Calculated properties

At the r²SCAN+rVV10 with HSE06 band edges level, cubic FeNi3 (110)/rock-salt MgO (100) (remark: this method failed a lab check: a barrier's change between two metals on one substrate) shows an electron barrier of 3.28 eV and a hole barrier of 3.41 eV. According to r²SCAN+rVV10 with HSE06 band edges, cubic ScSe (100)/cubic InSb (110) (remark: this method failed a lab check: a barrier's change between two metals on one substrate) has an electron barrier of 0.145 eV and a hole barrier of -0.0566 eV. According to r²SCAN+rVV10 with HSE06 band edges, Pb (111) bonded to rock salt-structured BaO (001) has an electron barrier of 1.43 eV. According to r²SCAN+rVV10 with HSE06 band edges, cubic CoSi (110)/monoclinic As2Se3 (010) (remark: this method failed a lab check: a barrier's change between two metals on one substrate) has an electron barrier of 1.56 eV and a hole barrier of 0.41 eV. According to r²SCAN+rVV10 with HSE06 band edges, orthorhombic NiGe (101)/SnSe (100) [Pnma] (remark: this method failed a lab check: a barrier's change between two metals on one substrate) has an electron barrier of 0.30 eV and a hole barrier of 0.68 eV. At the r²SCAN+rVV10 with HSE06 band edges level, hexagonal Zr5Si3 (0001)/cubic Ge (111) (remark: this method failed a lab check: a barrier's change between two metals on one substrate) shows an electron barrier of 0.37 eV and a hole barrier of 0.30 eV. According to r²SCAN+rVV10 with HSE06 band edges, orthorhombic TiGe2 (010)/rhombohedral MgPdF6 (0001) (remark: this method failed a lab check: a barrier's change between two metals on one substrate) has an electron barrier of 1.30 eV and a hole barrier of 2.94 eV. At the r²SCAN+rVV10 with HSE06 band edges level, tetragonal Zr2Ni (110)/trigonal ZrSe2 (0001) (remark: this method failed a lab check: a barrier's change between two metals on one substrate) shows an electron barrier of 0.153 eV and a hole barrier of 0.693 eV. According to r²SCAN+rVV10 with HSE06 band edges, Cu (001) bonded to zircon-structured YVO4 (110) has an electron barrier of 0.35 eV. According to r²SCAN+rVV10 with HSE06 band edges, orthorhombic TiSi (001)/rhombohedral KDyS2 (10-14) (remark: this method failed a lab check: a barrier's change between two metals on one substrate; 4f levels left out) has an electron barrier of 0.869 eV and a hole barrier of 2.29 eV. At the r²SCAN with HSE06 band edges level, Si (001) contacted by MnSi (remark: this method failed its lab check) shows an electron barrier of 0.57 eV and a hole barrier of 0.55 eV. Experimentally, MnSi on Si has a Schottky barrier for electrons of 0.76 eV (n-type Si). At the r²SCAN+rVV10 with HSE06 band edges level, a graphite contact to monolayer MoSe2 (remark: this method failed a lab check: a barrier's change between two contacts, against spectra) shows an electron barrier of 0.693 eV and a hole barrier of 1.112 eV. According to r²SCAN with HSE06 band edges, Ag3In on Si(110) (remark: this method failed its lab check) has an electron barrier of 0.74 eV and a hole barrier of 0.38 eV. At the r²SCAN+rVV10 with HSE06 band edges level, fcc Pt (111)/cubic NaBr (100), lattice match 2 (remark: this method failed a lab check: a barrier's change between two metals on one substrate) shows an electron barrier of 2.58 eV and a hole barrier of 2.75 eV. At the r²SCAN+rVV10 with HSE06 band edges level, a Pt (100) contact to monolayer WSe2 (remark: this method failed a lab check: a barrier's change between two contacts, against spectra) shows an electron barrier of 1.07 eV and a hole barrier of 0.679 eV. At the r²SCAN+rVV10 with HSE06 band edges level, Pd (111) bonded to A-type sesquioxide-structured La2O3 (0001) shows an electron barrier of 2.95 eV. According to r²SCAN with HSE06 band edges, O-terminated diamond (110) contacted by Cr3Ge (remark: this method failed its lab check) has an electron barrier of 3.07 eV and a hole barrier of 2.22 eV. According to r²SCAN with hybrid band edges, amorphous Al0.8Dy0.2O1.5 on GaN (remark: a learned potential made the glass; this method failed a lab check: barrier for electrons; 4f levels left out) has an electron barrier of 2.33 eV. According to r²SCAN+rVV10 with HSE06 band edges, Pm-3m TiRu(100) on R3c LiNbO3(11-20) (remark: this method failed a lab check: a barrier's change between two metals on one substrate) has an electron barrier of 0.56 eV and a hole barrier of 4.48 eV. At the r²SCAN+rVV10 with HSE06 band edges level, Hf (0001) bonded to ZrO2 (110) (polar orthorhombic hafnia type) shows an electron barrier of 1.14 eV. At the r²SCAN+rVV10 with HSE06 band edges level, cubic ScAs (100)/tetragonal BaTiO3 (100) (remark: this method failed a lab check: a barrier's change between two metals on one substrate) shows an electron barrier of 0.22 eV and a hole barrier of 3.07 eV. At the r²SCAN with HSE06 band edges level, CdS (10-10) contacted by Cr3Si (remark: this method failed a lab check: a barrier's change between two contacts on one III–V crystal; this method failed a lab check: a barrier's change between two nitrides or other such compounds on Si or Ge) shows an electron barrier of 0.148 eV and a hole barrier of 2.02 eV. According to r²SCAN with HSE06 band edges, GaN (10-10) contacted by MoIr (remark: this method failed its lab check) has an electron barrier of 1.04 eV and a hole barrier of 2.11 eV. According to r²SCAN+rVV10 with HSE06 band edges, orthorhombic SrSn (010)/trigonal CaSb2O6 (10-11) (remark: this method failed a lab check: a barrier's change between two metals on one substrate) has an electron barrier of 1.52 eV and a hole barrier of 3.29 eV. According to r²SCAN+rVV10 with HSE06 band edges, 1T-PtTe2 (0001)/orthorhombic Pb3O4 (100), lattice match 2 (remark: this method failed a lab check: a barrier's change between two metals on one substrate) has an electron barrier of 0.0637 eV and a hole barrier of 1.68 eV. At the r²SCAN with HSE06 band edges level, Si (110) contacted by La2Sb (remark: this method failed its lab check) shows an electron barrier of 0.43 eV and a hole barrier of 0.69 eV. According to r²SCAN with HSE06 band edges, AlGaSb2 (110) contacted by Pt (remark: this method failed a lab check: a barrier's change between two contacts on one III–V crystal; this method failed a lab check: a barrier's change between two nitrides or other such compounds on Si or Ge) has an electron barrier of 0.58 eV. At the r²SCAN+rVV10 with HSE06 band edges level, Fd-3m TiW(100) [bcc (100)] on Pmc21 ScAlN2(010) [wurtzite (10-10)] (remark: this method failed a lab check: a barrier's change between two metals on one substrate) shows an electron barrier of 1.60 eV and a hole barrier of 2.61 eV. According to r²SCAN with HSE06 band edges, Si (001) contacted by Ir2Si, with interfacial S (remark: this method failed its lab check) has an electron barrier of 0.37 eV and a hole barrier of 0.75 eV. According to r²SCAN with HSE06 band edges, O-terminated diamond (110) contacted by Pd5B2 (remark: this method failed its lab check) has an electron barrier of 2.98 eV and a hole barrier of 2.31 eV. According to r²SCAN+rVV10 with HSE06 band edges, cubic CoSi (100)/tetragonal CdZnTe2 (001) [zincblende (100)] (remark: this method failed a lab check: a barrier's change between two metals on one substrate) has an electron barrier of 0.826 eV and a hole barrier of 0.703 eV. At the r²SCAN with HSE06 band edges level, GaN (000-1) contacted by ZrAs (remark: this method failed its lab check) shows an electron barrier of -0.04 eV and a hole barrier of 3.19 eV.